Calculated properties

| Crystal | Space group | Case | Theory | Frequency of the lowest Γ-point optical mode (negative values denote imaginary frequencies) [cm⁻¹] |
|---|---|---|---|---|
| InSbSe₂Te | R3m | under biaxial strain of +1% in the (0001) plane | PBE+D3(BJ) | 45.07 |